First-principles data

amorphous 57.5HfO2–19.8Y2O3–22.8SiO2 (mol%); r²SCAN+rVV10 (remark: a learned potential made the glass; this method failed its lab check; its conductivities tend to be low); κAF(300 K): 0.762 W m⁻¹ K⁻¹; thermal diffusivity a (T = 300 K): 0.326 mm²/s
amorphous 46.5SnO2–17In2O3–27.7SiO2–8.8Ga2O3 (mol%); r²SCAN+rVV10 (remark: a learned potential made the glass; this method failed its lab check; its conductivities tend to be low); κAF(300 K): 0.691 W m⁻¹ K⁻¹; thermal diffusivity a (T = 300 K): 0.296 mm²/s
amorphous Sb27Ga17Ge6Te50; r²SCAN+rVV10 (remark: a learned potential made the glass; this method failed its lab check; its conductivities tend to be low); κAF(300 K): 0.148 W m⁻¹ K⁻¹; thermal diffusivity a (T = 300 K): 0.122 mm²/s
amorphous 66.7ZrO2–20Nb2O5–13.3La2O3 (mol%); r²SCAN+rVV10 (remark: a learned potential made the glass; this method failed its lab check; its conductivities tend to be low); κAF(300 K): 0.895 W m⁻¹ K⁻¹; thermal diffusivity a (T = 300 K): 0.378 mm²/s
amorphous Ge46S40Te14; r²SCAN+rVV10 (remark: a learned potential made the glass; this method failed its lab check; its conductivities tend to be low); κAF(300 K): 0.210 W m⁻¹ K⁻¹; thermal diffusivity a (T = 300 K): 0.143 mm²/s
amorphous Ge37Te30S19Se14; r²SCAN+rVV10 (remark: a learned potential made the glass; this method failed its lab check; its conductivities tend to be low); κAF(300 K): 0.143 W m⁻¹ K⁻¹; thermal diffusivity a (T = 300 K): 0.112 mm²/s
amorphous Si87Ge13 oxide; r²SCAN+rVV10 (remark: a learned potential made the glass; the cells have voids; this method failed its lab check; its conductivities tend to be low); κAF(300 K): 0.853 W m⁻¹ K⁻¹; thermal diffusivity a (T = 300 K): 0.511 mm²/s